DFT results

Q: What does G0W0@r2SCAN (with r2SCAN's spin-orbit coupling added) give for Si3As4 in P-43m?
A: The calculated min. direct gap (G0W0, incl. SOC) is 1.14 eV and the calculated G₀W₀+SOC gap difference Eg(direct) − Eg(fundamental) is 0.02 eV.

Experimentally, KO2 (tetragonal, I4/mmm) has a density of 2.14 g/cm³ (298 K).
Task: estimate the DFT (r2SCAN) result for KO2 in C2/c.
Answer: energy above the convex hull 56 meV atom⁻¹, cohesive energy 3.07 eV atom⁻¹ and mass per unit volume 2.05 g/cm^3

Q: What does DFT (r2SCAN) give for orthorhombic Co5Ir in Amm2?
A: The Co 3d orbital occupancy per atom is 7.7, the mean energy of the filled cobalt 3d states measured from the Fermi level is -2.70 eV, the Ir 5d orbital occupancy per atom is 8.0 and the mean energy of the filled iridium 5d states measured from the Fermi level is -3.70 eV.

Task: estimate the DFT (r2SCAN) result for orthorhombic Ta2Pt3S8 in Pbam (at 600 K).
Answer: lattice thermal conductivity along the a axis 2.2 W m⁻¹ K⁻¹, κL along b 1.6 W m⁻¹ K⁻¹ and LTC along the c-axis 17 W m⁻¹ K⁻¹